First-principles data

* Co8Pt (I4/mmm), on the lattice of Co8Ni: DFT (PBEsol) S-wave velocity of the polycrystalline material 3.445 km/s, elastic-constant Debye temperature T_D 525.0 K
* ZnGd3O (R-3m, No. 166): DFT (PBEsol) S-wave velocity of the polycrystalline material 2.321 km/s, elastic-constant Debye temperature T_D 278.8 K
* CsZnInBr2Cl4 (C2): DFT (PBEsol) S-wave velocity of the polycrystalline material 1.305 km/s, elastic-constant Debye temperature T_D 136.7 K
* TbYIn2Al4 (P4/mmm, No. 123): r2SCAN meta-GGA S-wave velocity of the polycrystalline material 3.163 km/s, elastic-constant Debye temperature T_D 377.1 K
* BaZn2O3 (Immm, No. 71): optB88-vdW S-wave velocity of the polycrystalline material 2.856 km/s, elastic-constant Debye temperature T_D 398.4 K
* Ca2MgIn3Zn4 (C222, No. 21): PET-OMAD-S (machine-learned potential) S-wave velocity of the polycrystalline material 2.167 km/s, elastic-constant Debye temperature T_D 258.1 K
* CoMn (P4/mmm): DFT (PBEsol) S-wave velocity of the polycrystalline material 4.326 km/s, elastic-constant Debye temperature T_D 656.0 K